DFT results

Formula & Space group & Method & Remark & Result & experiment \\
\hline
GdIn$_3$S$_6$ & P2$_1$/m & DFT (r2SCAN) & - & E_above_hull 28 meV atom⁻¹; E$_{coh}$ per atom 4.03 eV per atom; mass density 5.26 g/cm^3 & GdIn3S6 (orthorhombic, Pbam): density 4.54 g/cm³ (directly measured density) \\
K2TlRh3F12 & R-3m & DFT (r2SCAN) & - & E_above_hull 30 meV atom⁻¹; E$_{coh}$ per atom 3.82 eV per atom; mass density 4.75 g/cm^3; formation enthalpy with spin-orbit coupling -2.112 eV per atom & - \\
K$_6$CdBr$_8$ & Fm$\bar{3}$m & r²SCAN+rVV10 & - & E_above_hull 18 meV atom⁻¹; E$_{coh}$ per atom 3.03 eV per atom; mass density 3.02 g/cm^3 & - \\
Ba$_2$ZnTe$_2$F$_2$ & P$\bar{4}$m2 & r²SCAN+rVV10 & - & E_above_hull 2 meV atom⁻¹; E$_{coh}$ per atom 4.42 eV per atom; mass density 5.72 g/cm^3; formation enthalpy with spin-orbit coupling -2.575 eV per atom & - \\
K2NiF4-type Ca$_2$SiO$_4$ & I4/mmm & DFT (r2SCAN) & - & E_above_hull 153 meV atom⁻¹; E$_{coh}$ per atom 6.06 eV per atom; mass density 3.86 g/cm^3 & Ca2SiO4 (monoclinic (belite), P21/c): density 3.28 g/cm³ \\
PtIr2(NH3)10Cl10 & C2/m & r²SCAN+rVV10 & - & E_above_hull 24 meV atom⁻¹; E$_{coh}$ per atom 3.51 eV per atom; mass density 3.23 g/cm^3; formation enthalpy with spin-orbit coupling -0.630 eV per atom & - \\
Rb2MnZr3O8 & R3m & r²SCAN+U & - & E_above_hull 58 meV atom⁻¹; mass density 4.21 g/cm^3 & - \\
AgCdScBr6 & P-31c & r²SCAN+rVV10 & - & E_above_hull 29 meV atom⁻¹; E$_{coh}$ per atom 3.24 eV per atom; mass density 4.90 g/cm^3 & - \\
Ca$_3$AlAs$_3$ & Pnma & DFT (r2SCAN) & - & E_above_hull 0.0 meV atom⁻¹; E$_{coh}$ per atom 3.90 eV per atom; mass density 3.59 g/cm^3 & - \\
Ba3Fe2WO9 & P63mc & r²SCAN+U & - & E_above_hull 0.0 meV atom⁻¹; mass density 6.90 g/cm^3 & - \\
Ba$_2$IrZn & R3m & r²SCAN+rVV10 & - & E_above_hull 0.0 meV atom⁻¹; E$_{coh}$ per atom 3.71 eV per atom; mass density 6.13 g/cm^3; formation enthalpy with spin-orbit coupling -0.264 eV per atom & - \\
La2H2TeSe & P-3m1 & DFT (r2SCAN) & - & E_above_hull 10 meV atom⁻¹; E$_{coh}$ per atom 4.50 eV per atom; mass density 6.29 g/cm^3; formation enthalpy with spin-orbit coupling -1.612 eV per atom & - \\
Ca$_3$(BH$_4$)$_3$(BO$_3$) & Cmc2$_1$ & DFT (r2SCAN) & - & E_above_hull 0.0 meV atom⁻¹; E$_{coh}$ per atom 4.16 eV per atom; mass density 1.77 g/cm^3 & - \\
Ba2GaSbO6 & Fm-3m & DFT (r2SCAN) & - & E_above_hull 0.0 meV atom⁻¹; E$_{coh}$ per atom 5.07 eV per atom; mass density 7.13 g/cm^3; formation enthalpy with spin-orbit coupling -2.415 eV per atom & - \\
monoclinic UCs5Se5 & C2/m, No. 12 & r²SCAN+rVV10 & - & E_above_hull 65 meV atom⁻¹; E$_{coh}$ per atom 3.51 eV per atom; mass density 5.00 g/cm^3; formation enthalpy with spin-orbit coupling -1.387 eV per atom & - \\
Cs$_3$Pr$_2$SmTe$_6$ & C2/m & r²SCAN+rVV10 & 4f levels left out & E_above_hull 1 meV atom⁻¹; mass density 5.36 g/cm^3; formation enthalpy with spin-orbit coupling -1.672 eV per atom & - \\
Ti$_5$V(PO$_4$)$_6$ & P1 & r²SCAN+U & - & E_above_hull 51 meV atom⁻¹; mass density 3.24 g/cm^3 & - \\
K$_2$HfTe$_3$O$_{12}$ & R$\bar{3}$m & DFT (r2SCAN) & - & E_above_hull 0.0 meV atom⁻¹; E$_{coh}$ per atom 4.48 eV per atom; mass density 5.11 g/cm^3; formation enthalpy with spin-orbit coupling -1.744 eV per atom & - \\
YAuTe$_2$ & Cm & r²SCAN+rVV10 & - & E_above_hull 43 meV atom⁻¹; E$_{coh}$ per atom 4.32 eV per atom; mass density 7.53 g/cm^3; formation enthalpy with spin-orbit coupling -1.026 eV per atom & - \\
Cs$_3$RbNa$_2$As$_2$ & P3m1 & r²SCAN+rVV10 & - & E_above_hull 3 meV atom⁻¹; E$_{coh}$ per atom 1.93 eV per atom; mass density 3.71 g/cm^3 & - \\
YCu$_4$Co$_3$O$_{12}$ & Im$\bar{3}$ & r²SCAN+U & One compound that might be among its lowest competing phases, Cu5Co19O32 (structure by analogy, space group R3m, with 56 atoms in its primitive cell), went uncalculated, so the energy above the hull may be too low & E_above_hull 86 meV atom⁻¹ & - \\
FrYZnPo$_3$ & Cmcm & r²SCAN+rVV10 & - & E_above_hull 0.0 meV atom⁻¹; mass density 7.21 g/cm^3; formation enthalpy with spin-orbit coupling -0.941 eV per atom & - \\
C$_{14}$H$_{14}$Au$_2$Cl$_2$FeO$_2$ & P$\bar{1}$ & r²SCAN+rVV10 & - & E_above_hull 284 meV atom⁻¹; E$_{coh}$ per atom 4.71 eV per atom; mass density 3.20 g/cm^3; formation enthalpy with spin-orbit coupling -0.095 eV per atom & - \\
U$_2$NpN$_6$ & C2/m & DFT (r2SCAN) & - & E_above_hull 59 meV atom⁻¹; E$_{coh}$ per atom 6.31 eV per atom; mass density 12.08 g/cm^3; formation enthalpy with spin-orbit coupling -1.479 eV per atom & - \\